Calculations on Cu<sub>2</sub>CaSiS<sub>4</sub> in I-42m with r²SCAN yield a field gradient Vzz (Ca) of 3.64 ×10²¹ V/m², a field gradient's asymmetry (Ca) of 0.00, a quadrupole coupling size (Ca) of 3.60 MHz, a highest NQR line (Ca) of 0.770 MHz, a field gradient Vzz (Cu) of 2.85 ×10²¹ V/m² and a field gradient's asymmetry (Cu) of 0.00. Calculations on W<sub>2</sub>YSi<sub>2</sub>C in P4/mmm with r²SCAN yield a field gradient Vzz (Y) of -7.23 ×10²¹ V/m², a field gradient's asymmetry (Y) of 0.00, a field gradient Vzz (W) of 44.6 ×10²¹ V/m², a field gradient's asymmetry (W) of 0.60, a field gradient Vzz (Si) of 0.21 ×10²¹ V/m² and a field gradient's asymmetry (Si) of 0.00. Calculations on FrBiC<sub>2</sub>O<sub>6</sub> in C2/c with r²SCAN yield a field gradient Vzz (C) of 3.67 ×10²¹ V/m² and a field gradient's asymmetry (C) of 0.55. Calculations on the Y-Pd-Au compound Y<sub>2</sub>PdAu in P2<sub>1</sub>/m with r²SCAN yield a field gradient Vzz (Pd) of -6.41 ×10²¹ V/m², a field gradient's asymmetry (Pd) of 0.30, a quadrupole coupling size (Pd) of 102 MHz and a highest NQR line (Pd) of 30.2 MHz. Calculations on the Rh-Pt-Cu compound Rh<sub>4</sub>Pt<sub>3</sub>Cu in C2/m with r²SCAN yield a field gradient Vzz (Cu) of 1.11 ×10²¹ V/m², a field gradient's asymmetry (Cu) of 0.44, a quadrupole coupling size (Cu) of 5.90 MHz and a highest NQR line (Cu) of 3.04 MHz. Calculations on paraelectric Nb<sub>2</sub>Bi<sub>2</sub>PbO<sub>9</sub> with r²SCAN yield a field gradient Vzz (Nb) of 1.41 ×10²¹ V/m², a field gradient's asymmetry (Nb) of 0.00, a quadrupole coupling size (Nb) of 10.9 MHz and a highest NQR line (Nb) of 1.82 MHz. Calculations on magnesium palladium telluride (MgPd<sub>6</sub>Te) in P4/mmm with r²SCAN yield a field gradient Vzz (Mg) of -0.42 ×10²¹ V/m², a field gradient's asymmetry (Mg) of 0.00, a quadrupole coupling size (Mg) of 2.00 MHz, a highest NQR line (Mg) of 0.601 MHz, a field gradient Vzz (Te) of -1.04 ×10²¹ V/m² and a field gradient's asymmetry (Te) of 0.00. With r2SCAN+rVV10, we obtain for Y4SnTe2Se in P2/m a field gradient Vzz (Sn) of 0.81 ×10²¹ V/m², a field gradient's asymmetry (Sn) of 0.70, a field gradient Vzz (Se) of -2.57 ×10²¹ V/m² and a field gradient's asymmetry (Se) of 0.08. Calculations on the Pd-Cu-Ga compound Pd<sub>6</sub>Cu<sub>2</sub>Ga in Fmmm with r²SCAN yield a field gradient Vzz (Cu) of -1.10 ×10²¹ V/m², a field gradient's asymmetry (Cu) of 0.01, a quadrupole coupling size (Cu) of 5.88 MHz, a highest NQR line (Cu) of 2.94 MHz, a field gradient Vzz (Ga) of -1.48 ×10²¹ V/m² and a field gradient's asymmetry (Ga) of 0.30. With r²SCAN, we obtain for Zr2NiGeSi in C2/m a field gradient Vzz (Ni) of 1.70 ×10²¹ V/m², a field gradient's asymmetry (Ni) of 0.94, a quadrupole coupling size (Ni) of 6.65 MHz, a highest NQR line (Ni) of 3.79 MHz, a field gradient Vzz (Ge) of 10.4 ×10²¹ V/m² and a field gradient's asymmetry (Ge) of 0.26. With r2SCAN+U, we obtain for V<sub>4</sub>MgO<sub>8</sub>F<sub>4</sub> in P1 a field gradient Vzz (Mg) of 1.05 ×10²¹ V/m², a field gradient's asymmetry (Mg) of 0.28, a quadrupole coupling size (Mg) of 5.07 MHz and a highest NQR line (Mg) of 1.50 MHz. With r2SCAN+rVV10, we obtain for lanthanum selenide (LaSe<sub>2</sub>) in P2<sub>1</sub>/c a field gradient Vzz (La) of -5.05 ×10²¹ V/m², a field gradient's asymmetry (La) of 0.65, a quadrupole coupling size (La) of 25.2 MHz and a highest NQR line (La) of 5.15 MHz. With r²SCAN, we obtain for hafnium iron boride (HfFeB<sub>4</sub>) in Pbam a field gradient Vzz (Hf) of -5.19 ×10²¹ V/m², a field gradient's asymmetry (Hf) of 0.32, a quadrupole coupling size (Hf) of 423 MHz, a highest NQR line (Hf) of 89.6 MHz, a field gradient Vzz (Fe) of 0.31 ×10²¹ V/m² and a field gradient's asymmetry (Fe) of 0.89. Calculations on Cs<sub>3</sub>H<sub>2</sub>I<sub>3</sub> in P-1 with r2SCAN+rVV10 yield a field gradient Vzz (H) of 2.93 ×10²¹ V/m², a field gradient's asymmetry (H) of 0.07, a quadrupole coupling size (H) of 0.203 MHz and a highest NQR line (H) of 0.155 MHz. Calculations on RaTiAs<sub>2</sub>O<sub>8</sub> in C2/m with r²SCAN yield a field gradient Vzz (As) of -6.02 ×10²¹ V/m², a field gradient's asymmetry (As) of 0.05, a quadrupole coupling size (As) of 45.2 MHz and a highest NQR line (As) of 22.6 MHz. With r²SCAN, we obtain for BaAu6Al4 in P1 a field gradient Vzz (Ba) of 3.89 ×10²¹ V/m², a field gradient's asymmetry (Ba) of 0.93, a quadrupole coupling size (Ba) of 22.2 MHz and a highest NQR line (Ba) of 12.6 MHz. With r²SCAN, we obtain for the Nb-Mo-Fe compound NbMoFe<sub>4</sub> in F-43m a field gradient Vzz (Nb) of 0.00 ×10²¹ V/m², a field gradient Vzz (Mo) of 0.00 ×10²¹ V/m², a field gradient Vzz (Fe) of -3.77 ×10²¹ V/m² and a field gradient's asymmetry (Fe) of 0.00. With r2SCAN+U, we obtain for MnHP<sub>2</sub>O<sub>7</sub> in P2<sub>1</sub>/c a field gradient Vzz (Mn) of -2.95 ×10²¹ V/m², a field gradient's asymmetry (Mn) of 0.11, a quadrupole coupling size (Mn) of 23.5 MHz, a highest NQR line (Mn) of 7.04 MHz, a field gradient Vzz (H) of 2.42 ×10²¹ V/m² and a field gradient's asymmetry (H) of 0.08. With r2SCAN+rVV10, we obtain for C14H18Br2N2O2 in P21/c a field gradient Vzz (O) of -15.6 ×10²¹ V/m², a field gradient's asymmetry (O) of 0.21, a quadrupole coupling size (O) of 9.65 MHz, a highest NQR line (O) of 2.87 MHz, a field gradient Vzz (N) of -6.94 ×10²¹ V/m² and a field gradient's asymmetry (N) of 0.36. Calculations on iron rhodium antimonide (Fe<sub>3</sub>RhSb<sub>8</sub>) in P2/m with r²SCAN yield a field gradient Vzz (Rh) of 5.31 ×10²¹ V/m² and a field gradient's asymmetry (Rh) of 0.70. With r2SCAN+U+rVV10, we obtain for cesium calcium manganese bromide (CsCaMn<sub>2</sub>Br<sub>8</sub>) in P-3 a field gradient Vzz (Cs) of 0.46 ×10²¹ V/m², a field gradient's asymmetry (Cs) of 0.00, a quadrupole coupling size (Cs) of 0.038 MHz, a highest NQR line (Cs) of 0.008 MHz, a field gradient Vzz (Ca) of -0.46 ×10²¹ V/m² and a field gradient's asymmetry (Ca) of 0.00. Calculations on SrPt4Sb6 in C2/c with r²SCAN yield a field gradient Vzz (Sr) of -3.28 ×10²¹ V/m², a field gradient's asymmetry (Sr) of 0.39, a quadrupole coupling size (Sr) of 24.2 MHz and a highest NQR line (Sr) of 3.98 MHz. Calculations on La2AlVO6 in P21/c with r2SCAN+U yield a field gradient Vzz (La) of -9.07 ×10²¹ V/m², a field gradient's asymmetry (La) of 0.42, a quadrupole coupling size (La) of 45.2 MHz, a highest NQR line (La) of 9.51 MHz, a field gradient Vzz (Al) of 0.193 ×10²¹ V/m² and a field gradient's asymmetry (Al) of 0.93. With r2SCAN+U, we obtain for PbV<sub>2</sub>P<sub>4</sub>O<sub>14</sub> in P-1 a field gradient Vzz (Pb) of 24.4 ×10²¹ V/m² and a field gradient's asymmetry (Pb) of 0.35.